Calculated properties

crystal & symmetry & system & method & remark & surface IP [eV] \\
\hline
(10$\bar{1}$1) 2H-CuYO$_{2}$ surface & - & terminated by half a layer of Y over O, from the bulk band edges & r2SCAN & - & 3.3 \\
(0001) ZrP$_{2}$Se$_{6}$ surface & R3, #146 & terminated by 3 Se over P, from the bulk band edges & HSE06 & - & 6.6 \\
fluor-topaz (Al$_{2}$SiO$_{4}$F$_{2}$) & - & (100)-oriented surface, terminated by half a layer of O$_{2}$F$_{4}$ over 2 Al, from the bulk band edges & HSE06 & - & 11.5 \\
(213) trirutile MgBi$_{2}$O$_{6}$ surface & - & - & r2SCAN & - & 6.3 \\
(0001) Sn$_{2}$Bi$_{2}$Te$_{2}$Se$_{3}$ surface & P$\bar{3}$m1, #164 & - & r²SCAN+rVV10 & - & 5.1 \\
(010) Cd$_{2}$SeTe surface & Pmn2$_{1}$, #31 & 8.9 Å slab & r2SCAN & - & 5.7 \\
Zr$_{3}$S$_{3}$Se$_{2}$Te & Cm, #8 & two-dimensional (2D) nanosheet, 2 monolayers & r²SCAN+D3(BJ) & doubtful & 5.4 \\
(010) Ce$_{2}$NCl$_{3}$ surface & Ibam, #72 & terminated by Cl over Ce, from the bulk band edges & HSE06 & - & 6.4 \\
LaVO4 & P4/nbm & (100) surface, 8.6 Å film & PBEsol & - & 7.0 \\
Ti2Pd2InBi & I-42d & (101) surface, ending in half a plane of Pd over TiBi, Pd and TiIn, from the bulk band edges & HSE06 & - & 4.3 \\
(100) HgMg$_{3}$Te$_{4}$ surface & P$\bar{4}$3m, #215 & terminated by half a layer of Mg over 2 Te, from the bulk band edges & HSE06 & - & 6.7 \\
(201) TmN$_{3}$O$_{9}$ surface & P2$_{1}$/c, #14 & terminated by 2 O (out of 5 O) over O (out of TmNO$_{2}$), NO (out of N$_{2}$O), N (out of N$_{2}$O), Tm (out of TmNO$_{2}$), 2 O (out of 5 O), O, 3 O (out of 5 O), NO$_{2}$ (out of TmNO$_{2}$), NO (out of N$_{2}$O), N (out of N$_{2}$O), TmNO (out of TmNO$_{2}$), 3 O (out of 5 O) and O, from the bulk band edges & r²SCAN+rVV10 & 4f levels left out & 8.0 \\
(0001) Cu$_{2}$Mg$_{2}$Ca$_{3}$Sb$_{4}$ surface & P$\bar{3}$m1, #164 & terminated by Mg over Sb, from the bulk band edges & r²SCAN+rVV10 & - & 2.8 \\
(11$\bar{2}$0) TiNiO$_{3}$ surface & R3c, #161 & terminated by O over O and O, from the bulk band edges & HSE06 & - & 7.3 \\
(112) MoLa$_{2}$O$_{6}$ surface & I4$_{1}$/acd, #142 & terminated by O over 2 La, from the bulk band edges & HSE06 & - & 6.1 \\
K3NaP2O6F2 & P-3m1 & (10-10) surface, ending in half a plane of KNa over 2 O, from the bulk band edges & HSE06 & - & 5.8 \\